{"formula": "CrNi2Ir", "sg": "I-4m2", "xc": "r²SCAN", "magnitude of the spin contribution to the chromium magnetic moment in the presence of SOC [μB]": 2.26}
{"formula": "K2TaI2Br4", "sg": "P-1", "xc": "r2SCAN+rVV10", "magnitude of the spin contribution to the tantalum magnetic moment in the presence of SOC [μB]": 0.58}
{"formula": "Na3AmBi2", "sg": "P-3m1", "xc": "r2SCAN+rVV10", "magnitude of the spin contribution to the americium magnetic moment in the presence of SOC [μB]": 6.37}
{"formula": "TiTaCrMn", "sg": "F-43m", "xc": "r²SCAN", "magnitude of the spin contribution to the titanium magnetic moment in the presence of SOC [μB]": 0.45, "magnitude of the spin contribution to the tantalum magnetic moment in the presence of SOC [μB]": 0.34, "magnitude of the spin contribution to the chromium magnetic moment in the presence of SOC [μB]": 1.68, "magnitude of the spin contribution to the manganese magnetic moment in the presence of SOC [μB]": 1.05, "total spin magnetic moment with spin-orbit coupling [μB per formula unit]": 1.71}
{"formula": "Tl2GaTiCl6", "sg": "P-1", "xc": "r2SCAN+U+rVV10", "magnitude of the spin contribution to the titanium magnetic moment in the presence of SOC [μB]": 0.83, "total spin magnetic moment with spin-orbit coupling [μB per formula unit]": 1.00}
{"formula": "TlHg2TcF6", "sg": "P21/m", "xc": "r2SCAN+rVV10", "magnitude of the spin contribution to the technetium magnetic moment in the presence of SOC [μB]": 1.69}
{"formula": "HfNbMnFe", "sg": "F-43m", "xc": "r²SCAN", "magnitude of the spin contribution to the manganese magnetic moment in the presence of SOC [μB]": 0.23, "magnitude of the spin contribution to the iron magnetic moment in the presence of SOC [μB]": 0.89}
{"formula": "CeCmV2O8", "sg": "I-4m2", "xc": "r2SCAN+U", "magnitude of the spin contribution to the cerium magnetic moment in the presence of SOC [μB]": 0.91, "abs(m_s) on Cm (SOC) [μB]": 6.28, "total spin magnetic moment with spin-orbit coupling [μB per formula unit]": 7.82}
{"formula": "NbMnSb", "sg": "F-43m", "xc": "r²SCAN", "magnitude of the spin contribution to the niobium magnetic moment in the presence of SOC [μB]": 0.84, "magnitude of the spin contribution to the manganese magnetic moment in the presence of SOC [μB]": 2.16, "total spin magnetic moment with spin-orbit coupling [μB per formula unit]": 1.00}
{"formula": "Na2PaBr6", "sg": "P42/mnm", "xc": "r2SCAN+rVV10", "magnitude of the spin contribution to the protactinium magnetic moment in the presence of SOC [μB]": 0.90, "total spin magnetic moment with spin-orbit coupling [μB per formula unit]": 0.94}
{"formula": "GdYH2I4", "sg": "P-6m2", "xc": "r2SCAN+rVV10", "magnitude of the spin contribution to the gadolinium magnetic moment in the presence of SOC [μB]": 6.86}
{"formula": "KRhIO6", "sg": "P312", "xc": "r²SCAN", "magnitude of the spin contribution to the rhodium magnetic moment in the presence of SOC [μB]": 0.49, "total spin magnetic moment with spin-orbit coupling [μB per formula unit]": 1.00}
{"formula": "nickel stannate", "sg": "R-3", "xc": "r2SCAN+U", "magnitude of the spin contribution to the nickel magnetic moment in the presence of SOC [μB]": 1.71}
{"formula": "CeYbCuTe3", "sg": "Cmcm", "xc": "r2SCAN+rVV10", "magnitude of the spin contribution to the cerium magnetic moment in the presence of SOC [μB]": 1.05}
{"formula": "NiPt2Zn", "sg": "P4/mmm", "xc": "r²SCAN", "magnitude of the spin contribution to the nickel magnetic moment in the presence of SOC [μB]": 0.86, "magnitude of the spin contribution to the platinum magnetic moment in the presence of SOC [μB]": 0.19, "total spin magnetic moment with spin-orbit coupling [μB per formula unit]": 1.16}
{"formula": "LaCeMn2Sb2O2", "sg": "P4mm", "xc": "r²SCAN", "magnitude of the spin contribution to the cerium magnetic moment in the presence of SOC [μB]": 0.91, "magnitude of the spin contribution to the manganese magnetic moment in the presence of SOC [μB]": 4.06, "total spin magnetic moment with spin-orbit coupling [μB per formula unit]": 0.99}
{"formula": "VNiSb2", "sg": "Pnma", "xc": "r²SCAN", "magnitude of the spin contribution to the vanadium magnetic moment in the presence of SOC [μB]": 2.08}
{"formula": "TlPb2NpO8", "sg": "Cmmm", "xc": "r²SCAN", "magnitude of the spin contribution to the neptunium magnetic moment in the presence of SOC [μB]": 1.02, "total spin magnetic moment with spin-orbit coupling [μB per formula unit]": 1.17}
{"formula": "NiRh3Ir3", "sg": "P63/m", "xc": "r²SCAN", "magnitude of the spin contribution to the nickel magnetic moment in the presence of SOC [μB]": 0.69, "magnitude of the spin contribution to the rhodium magnetic moment in the presence of SOC [μB]": 0.23, "magnitude of the spin contribution to the iridium magnetic moment in the presence of SOC [μB]": 0.24, "total spin magnetic moment with spin-orbit coupling [μB per formula unit]": 2.05}
{"formula": "Cs3Pu2ZrS6", "sg": "C2/m", "xc": "r2SCAN+rVV10", "magnitude of the spin contribution to the plutonium magnetic moment in the presence of SOC [μB]": 4.67, "magnitude of the spin contribution to the zirconium magnetic moment in the presence of SOC [μB]": 0.23}
{"formula": "Ba3ZnRuIrO9", "sg": "P-3m1", "xc": "r²SCAN", "magnitude of the spin contribution to the ruthenium magnetic moment in the presence of SOC [μB]": 1.39, "magnitude of the spin contribution to the iridium magnetic moment in the presence of SOC [μB]": 0.61}
{"formula": "Fr2RbCeCl6", "sg": "Fm-3m", "xc": "r2SCAN+U", "magnitude of the spin contribution to the cerium magnetic moment in the presence of SOC [μB]": 0.98, "total spin magnetic moment with spin-orbit coupling [μB per formula unit]": 0.99}
{"formula": "ScMnRhPt", "sg": "F-43m", "xc": "r²SCAN", "magnitude of the spin contribution to the manganese magnetic moment in the presence of SOC [μB]": 4.12, "magnitude of the spin contribution to the rhodium magnetic moment in the presence of SOC [μB]": 0.54, "magnitude of the spin contribution to the platinum magnetic moment in the presence of SOC [μB]": 0.26, "total spin magnetic moment with spin-orbit coupling [μB per formula unit]": 4.88}
{"formula": "GaPuO3", "sg": "Pnma", "xc": "r2SCAN+U", "magnitude of the spin contribution to the plutonium magnetic moment in the presence of SOC [μB]": 4.30, "total spin magnetic moment with spin-orbit coupling [μB per formula unit]": 4.86}
{"formula": "PuFeC2", "sg": "P4/nmm", "xc": "r²SCAN", "magnitude of the spin contribution to the plutonium magnetic moment in the presence of SOC [μB]": 3.76, "magnitude of the spin contribution to the iron magnetic moment in the presence of SOC [μB]": 2.34}
{"formula": "K2MgNp2S6", "sg": "C2/m", "xc": "r2SCAN+rVV10", "magnitude of the spin contribution to the neptunium magnetic moment in the presence of SOC [μB]": 2.73}
{"formula": "Tl3Ni2CoF9", "sg": "P-3m1", "xc": "r2SCAN+U", "magnitude of the spin contribution to the nickel magnetic moment in the presence of SOC [μB]": 1.75, "magnitude of the spin contribution to the cobalt magnetic moment in the presence of SOC [μB]": 2.65}
{"formula": "YFePoO6", "sg": "P-31c", "xc": "r2SCAN+U", "magnitude of the spin contribution to the iron magnetic moment in the presence of SOC [μB]": 4.02}
{"formula": "KCa2PuO6", "sg": "R3", "xc": "r²SCAN", "magnitude of the spin contribution to the plutonium magnetic moment in the presence of SOC [μB]": 1.08, "total spin magnetic moment with spin-orbit coupling [μB per formula unit]": 0.96}
{"formula": "ScCrCo2Sb2", "sg": "Pmn21", "xc": "r²SCAN", "magnitude of the spin contribution to the chromium magnetic moment in the presence of SOC [μB]": 2.90, "total spin magnetic moment with spin-orbit coupling [μB per formula unit]": 1.26}
{"formula": "K3Ac2PuS6", "sg": "C2/m", "xc": "r2SCAN+rVV10", "magnitude of the spin contribution to the plutonium magnetic moment in the presence of SOC [μB]": 4.59, "total spin magnetic moment with spin-orbit coupling [μB per formula unit]": 4.86}
{"formula": "CeCuTeS", "sg": "P21/c", "xc": "r²SCAN", "magnitude of the spin contribution to the cerium magnetic moment in the presence of SOC [μB]": 0.98, "total spin magnetic moment with spin-orbit coupling [μB per formula unit]": 0.99}